PBEsol+DMFT at 600 K with a fixed double counting gives MnCuGa in P63/mmc a relative DMFT spectral weight of the magnetic ions at the poorer gap edge (taken as 0 for no gap or a gap set by a wide band) of 0.00 % and an average long-lived magnetic moment of the Mn atoms from DMFT of 3.34 Bohr magnetons.
PBEsol+DMFT at 600 K predicts that TlTcO3 in Pm-3m has a relative DMFT spectral weight of the magnetic ions at the poorer gap edge (taken as 0 for no gap or a gap set by a wide band) of 0.00 %.
PBEsol+DMFT at 600 K with U = 7.9 eV and a fixed double counting predicts that Hf2Co7 in Fmmm (u: 7.9, double counting: fixed, bands: pbesol, kelvin: 600) has a relative DMFT spectral weight of the magnetic ions at the poorer gap edge (taken as 0 for no gap or a gap set by a wide band) of 0.00 %.
r2SCAN+DMFT at 600 K with a fixed double counting gives Co3Ni20B6 in Fm-3m (double counting: fixed, bands: r2scan, kelvin: 600) a relative DMFT spectral weight of the magnetic ions at the poorer gap edge (taken as 0 for no gap or a gap set by a wide band) of 0.00 % and an average long-lived magnetic moment of the Co atoms from DMFT of 1.35 Bohr magnetons.
r2SCAN+DMFT at 600 K with a fixed double counting predicts that Pd3Te in I-4 has a relative DMFT spectral weight of the magnetic ions at the poorer gap edge (taken as 0 for no gap or a gap set by a wide band) of 0.00 %.
PBEsol+DMFT at 600 K predicts that Ca4RuO6 in R-3c has a relative DMFT spectral weight of the magnetic ions at the poorer gap edge (taken as 0 for no gap or a gap set by a wide band) of 70 % and a DMFT renormalisation factor Z of 0.00.
PBEsol+DMFT at 600 K with J = 0.7 eV and a fixed double counting predicts that Nb2MnCo3 in P6_3/mmc (j: 0.7, double counting: fixed, bands: pbesol, kelvin: 600) has a relative DMFT spectral weight of the magnetic ions at the poorer gap edge (taken as 0 for no gap or a gap set by a wide band) of 0.00 %.
PBEsol+DMFT at 600 K with a fixed double counting predicts that NbC8 in P6/mmm (double counting: fixed, bands: pbesol, kelvin: 600) has a relative DMFT spectral weight of the magnetic ions at the poorer gap edge (taken as 0 for no gap or a gap set by a wide band) of 0.00 %.